First-principles data

Crystal	Symmetry	Functional	Interband ε2 averaged over 800–2500 nm
HfNb4Sb4	I4/m	r²SCAN	33
MgPd4Sn	C2/m	r²SCAN	25
tetragonal Pd6AuZn2	P42/mnm, No. 136	r²SCAN	50
orthorhombic YRhGa	Pnma, No. 62	r²SCAN	31
orthorhombic Y4C2O	Imma, No. 74	r²SCAN	9.7
tetragonal LaIr2GaP	P4/nmm, No. 129	r²SCAN	28
orthorhombic Sc3ZnC	Imma, No. 74	r²SCAN	16
orthorhombic ErSi2	Cmcm, No. 63	r²SCAN	22
tetragonal DyCuAs2	P4/nmm, No. 129	r²SCAN	15
orthorhombic ScRuSi2	Pnma, No. 62	r²SCAN	21
hexagonal Sc3Zr3RuBi2	P-62m, No. 189	r²SCAN	37
tetragonal RuAl14	P42/mnm, No. 136	r²SCAN	117
orthorhombic La2Pt6ZnP	Pmmn, No. 59	r²SCAN	38
La3BiNTe	P21/m	r²SCAN+rVV10	5.7
trigonal GdSiI	P-3m1, No. 164	r²SCAN+rVV10	9.8
rhombohedral CuCo3Pd2Se8	R3m, No. 160	r²SCAN	23
Sc4Co3In	P4/mmm	r²SCAN	22
orthorhombic Sc4Sb3P	Cmmm, No. 65	r²SCAN	12
tetragonal HfNbIn2	P4/mmm, No. 123	r²SCAN	33
orthorhombic NiPt	Pmmn, No. 59	r²SCAN	45
orthorhombic Pd4AuGa	Cmmm, No. 65	r²SCAN	44
Ta6CN	P-31c	r²SCAN	39
trigonal ScCu2P2	P-3m1, No. 164	r²SCAN	7.8
tetragonal FeRh2Zn	P4/mmm, No. 123	r²SCAN	40